DFT results

CuIn2PSe2 [I-4m2] by r2SCAN -> unit cell volume 299.8 Å³, number of formula units Z 2
GeHfCSn [R3m] by r2SCAN -> unit cell volume (hexagonal axes) 236.2 Å³, number of formula units Z 3
SrCdAg5 [I-4m2] by PBEsol -> unit cell volume 281.4 Å³, number of formula units Z 2
V2Te [P4/nmm] by BEEF-vdW -> unit cell volume 112.7 Å³, number of formula units Z 2
ZnGe4(AsO4)6 [R-3] by r²SCAN+rVV10 -> unit cell volume (hexagonal axes, 105 atoms) 1274 Å³, volume per atom 12.13 Å³
AgInSTe [I2_12_12_1] by r2SCAN -> unit cell volume 463.2 Å³, number of atoms in the cell 16
rock salt lead telluride [Fm-3m] by PET-OMat-S (machine-learned potential) -> unit cell volume (Z = 4) 283.9 Å³, volume per atom 35.49 Å³
BaLi4Bi2 [R-3m] by HSE06 -> unit cell volume (hexagonal axes) 543.4 Å³, number of formula units Z 3